| compound | space group | case | functional | remark | result |
|---|---|---|---|---|---|
| TiIrZn | P-3m1 | - | r2SCAN | - | Fermi-level density of states g(EF) in the presence of SOC 0.21 per eV per atom; atomisation energy per atom including spin-orbit effects 4.87 eV atom⁻¹ |
| NiAs-type CrS | P6_3/mmc | on the lattice of NbS | HSEsol | doubtful | frequency of the lowest Γ-point optical mode (negative values denote imaginary frequencies) -649.1 cm^-1 |
| SnP2 | Pa-3 | - | HSE06 | - | computed energy band gap 0.00 eV |
| cubic InN | - | O substitutional on N, in equilibrium with the phases into which the crystal would decompose | r2SCAN with HSE06 band edges | further charges may be stable; Its formation energy is below zero at every Fermi level, so either the crystal takes up this defect in bulk, or a competing phase that would limit it isn't listed | defect formation energy E^f for a mid-gap Fermi level -1.05 eV |
| Sr2Cu2ZnO2Se2 | I4/mmm | - | r2SCAN | - | clamped-ion dielectric permittivity ε(∞) 6.51; ionic contribution to the dielectric constant 10.7; refr. index 2.55; birefringence magnitude 0.058; reflectance R (hν < Eg) 0.191; electronic polarizability volume 23.4 Å³ per formula unit |
| ordered Cd0.2Hg0.6Zn0.2Te | Imm2 | at 2 GPa | PET-MAD-S 1.6 (machine-learned potential) | without LO-TO splitting | maximum zone-center phonon frequency (no LO-TO splitting) 182 cm^-1 |
| NaCuHgSnSe4 | I-4 | +2.4% biaxial strain in the (110) plane | PBEsol | - | frequency of the lowest Γ-point optical mode (negative values denote imaginary frequencies) 32.85 cm^-1 |
| MgTa2S4 | Imm2 | - | r2SCAN | - | energy of the nonpolar reference structure relative to the polar phase 319 meV/atom |
| KAs4O6I | P6/mmm | - | r2SCAN+rVV10 | - | electron density-of-states effective mass 1.1 m₀; effective density of states at the conduction band edge at 300 K 2.9e+19 cm⁻³; CB1–CB2 separation 0.00 eV; effective mass of a hole (m*h) 0.92 m₀; mdh* 2.2 m₀; effective valence band density of states (300 K) 8.3e+19 cm⁻³ |
| CaAu4Si2(001) surface | Cmmm | CaAu2-terminated, with Au2Si2 beneath | r2SCAN | - | WF 3.98 eV |
| FrNaTe | P4/nmm | - | r2SCAN+rVV10 shifted to the HSE06 gap | - | computed absorption onset energy minus bandgap 0.15 eV; threshold energy for direct absorption of 10 per micrometer 3.50 eV; α_dir(589 nm) 0.00 per μm; η_max of an ideal 0.5 μm thick solar cell (direct transitions only) 9.3 % |
| TlHF2 | R-3m | -0.5% uniaxial strain along [0001] | r2SCAN | - | static εr 21.0 |
| Ba4BiPO | I4mm | - | r2SCAN and r2SCAN+rVV10 | signs depend on the cell's orientation | ionic part of the EO coefficient r33 -2.48 pm/V; ionic part of the EO coefficient r51 3.69 pm/V; ionic part of the EO coefficient r13 2.75 pm/V |
| Sc5CSe4 | I4/mmm | - | r2SCAN | - | electric field gradient (EFG) Vzz at carbon nuclei -2.80 ×10²¹ V/m²; η of the EFG at C 0.00 |
| LaIrSn3 | Pmn2_1 | - | r2SCAN | - | 5d-projected local density of states at the Fermi level per eV per lanthanum atom 0.33; 4f-projected local density of states at the Fermi level per eV per lanthanum atom 0.089; 5d-projected local density of states at the Fermi level per eV per iridium atom 0.32; 5s-projected local density of states at the Fermi level per eV per tin atom 0.044; 5p-projected local density of states at the Fermi level per eV per tin atom 0.27 |
| TlCuScF6 | C2 | - | r2SCAN+U | - | net spin moment 0.11 μB/atom |
| VSb3C8N8H20F24 | P1 | - | r2SCAN+rVV10 | - | crystal density 2.74 g/cm^3; energy relative to competing phases 159 meV/atom; cohesive energy of the solid 4.15 eV atom⁻¹ |
| GeNbO | P21/c | - | r2SCAN | - | crystal density 7.00 g/cm^3; energy relative to competing phases 82 meV/atom; cohesive energy of the solid 5.86 eV atom⁻¹; total density of states (TDOS) at EF 0.34 per eV per atom |
| Ag2TiO3 | C2/c | p-type transport | r2SCAN + spin-orbit coupling | - | maximum PF/τ at 300 K 9.0 ×10¹⁰ W/(m K² s); maximum PF/τ at 900 K 14 ×10¹⁰ W/(m K² s) |
| HfZr2Ga3Al6 | Fmmm | - | MS-PBEl | doubtful: the cell isn't fully relaxed | average volume per atom 17.5 Å³ per atom |
| tetragonal CuAlS2(110)/monoclinic SrSiO3(11-1) interface | - | - | r2SCAN+rVV10 with HSE06 band edges | - | valence band offset of CuAlS2 with respect to SrSiO3 2.14 eV; conduction band offset of CuAlS2 with respect to SrSiO3 -1.18 eV |
| Rh2In2Sn | P-3m1 | +1.5% biaxial strain in the (0001) plane | r2SCAN | - | average volume per atom 19.5 Å³ per atom |
| Mg(CH2N5)2·4H2O | P-1 | - | r2SCAN+rVV10 | - | ΔHf -0.55 eV atom⁻¹ |
| hexagonal BaAl2O4(0001) surface | P6_3 | Ba3O3-terminated, with BaO beneath, from the bulk band edges | r2SCAN | - | surface IP 4.97 eV |